Task: estimate the r2SCAN+rVV10 result for Nb3MnP4 [P-6m2].
Answer: heat of formation -0.93 eV per atom

Q: What does r²SCAN give for Ca5Pt2In [I4/mcm]?
A: The volume-normalized absorption cross section of a small nanosphere in water (400–700 nm) is 31 μm²/μm³ and the volume-normalized absorption cross section of a small nanosphere in water (700–1350 nm) is 5.8 μm²/μm³.

Task: estimate the r²SCAN result for TcRu [P-6m2].
Answer: Tc 4d PDOS at EF (states/eV/Tc atom) 0.84 and Ru 4d PDOS at EF (states/eV/Ru atom) 0.65

Q: What does r²SCAN give for Ca2P2Se6 [P21/c]?
A: The dimensionless Fröhlich coupling strength for electrons is 2.46, the polaron binding energy E_pol (electron) is 59 meV, the polaron mass for electrons is 2.9 mₑ and the mean longitudinal optical phonon energy is 23 meV.